Computed values

LaZnSbSe [P4/nmm] by PBE -> unit-cell volume (8 atoms) 212.8 Å³
Ti-Ag compound TiAg [P4/nmm] by LDA -> cell volume V 63.86 Å³, number of atoms in the cell 4
potassium yttrium iodide K₃YI₆ [R-3] by PBEsol -> cell volume (hexagonal axes) 1387 Å³, number of formula units Z 3
Y3Au2In [P4/mmm] by MS-B86bl -> unit cell volume (Z = 1) 146.2 Å³
Tl2AgCeCl6 [P21/c] by r2SCAN+U -> unit-cell volume (20 atoms) 594.8 Å³
InGa3Te3Se [P3m1] by LDA -> volume of the unit cell 230.0 Å³, number of atoms in the cell 8
AsSb₂Te [C2/m] by r2SCAN -> unit cell volume 892.0 Å³, number of formula units Z 8, volume per atom 27.87 Å³
Br₄O₄TiZr [C2] by MACE-MPA-0+D3(BJ) (machine-learned potential) -> unit cell volume 425.4 Å³, number of atoms in the cell 20
Nb-Ni-Al compound NbNiAl [F-43m] by TM -> unit-cell volume 187.5 Å³, number of formula units Z 4, volume per atom 15.62 Å³
Mn2FeNi [P4/mmm] by LDA -> unit-cell volume 42.84 Å³, number of formula units Z 1
Al₃GaMg₃O₁₂Zn₃ [Cm] by PBE -> unit-cell volume 483.6 Å³, number of atoms in the cell 44, volume per atom 10.99 Å³
Al-Ag-Cu compound AlAgCu₂ [P4mm] by MACE-MPA-0 (machine-learned potential) -> conventional cell volume 56.13 Å³, number of formula units Z 1
L21 Co₂FeSi by r2SCAN -> unit-cell volume 175.4 Å³, number of atoms in the cell 16
Sc-La-Zn-In compound ScLaZnIn [F-43m] by HSE06 -> conventional cell volume 400.5 Å³, number of atoms in the cell 16
cesium titanium selenide CsTiSe₂ [C2/c] by SevenNet-0 (machine-learned potential) -> unit cell volume 599.5 Å³, number of atoms in the cell 16, volume per atom 37.47 Å³
C₆H₄S₄ [P2₁/c] by HSE06+D3(BJ) -> unit cell volume (56 atoms) 753.0 Å³
Pt-In compound Pt₂In₃ [P-3m1] by PBEsol -> volume of the unit cell 99.15 Å³, number of atoms in the cell 5
cadmium tin antimonide Cd₄SnSb [P4/mmm] by vdW-DF2 -> cell volume (6 atoms) 198.1 Å³
N₂OSiTi [Cc] by SevenNet-l3i5 (machine-learned potential) -> volume of the unit cell 288.4 Å³, number of atoms in the cell 20
calcium iridium indium silicide Ca₂Ir₄InSi₃ [P-4m2] by r2SCAN -> unit cell volume 177.2 Å³, number of atoms in the cell 10
Fe₂Ge₃Mn₄Si₃ [Imm2] by SevenNet-0 (machine-learned potential) -> unit cell volume 343.8 Å³, number of atoms in the cell 24
Ag₂AsCu₄PS₈ [Pm] by HSE06 -> unit cell volume 309.8 Å³, number of atoms in the cell 16
lanthanum yttrium bismuth antimonide La₄Y₄BiSb₃ [I4mm] by PBEsol -> cell volume 729.2 Å³, number of formula units Z 2
Au₃BiNa₂PRb [R3m] by HSE06 -> volume of the unit cell (hexagonal axes) 639.0 Å³, number of atoms in the cell 24